Formula & Symmetry & Functional & Remark & Result \\
\hline
gold nickel fluoride (AuNiF6) & P-3 & PET-OMat-S (machine-learned potential) & - & volume of the unit cell 340.7 Å³; number of formula units Z 3; volume per atom 14.20 Å³ \\
Ti2AsF & Cmcm & r²SCAN+rVV10 & - & volume of the unit cell (16 atoms) 241.0 Å³ \\
MoRu & Pm-3m & r²SCAN+D3(BJ)-ATM & doubtful & volume of the unit cell (Z = 1) 29.68 Å³ \\
LaScTa2O8 & Cm & GGA-PBE & - & volume of the unit cell (24 atoms) 333.6 Å³; volume per atom 13.90 Å³ \\
lithium barium hydride (LiBaH3) & Pm-3m & r²SCAN & - & volume of the unit cell (Z = 1) 64.05 Å³ \\
sodium magnesium telluride (Na2MgTe2) & Ibam & r²SCAN+rVV10 & - & volume of the unit cell (Z = 4) 611.6 Å³ \\
zincblende Si0.5Ge0.5 & - & LDA & - & volume of the unit cell 164.8 Å³; number of atoms in the cell 8 \\
EuIn2As2 & P63/mmc & GGA-PBEsol & - & volume of the unit cell (Z = 2) 268.7 Å³; volume per atom 26.87 Å³ \\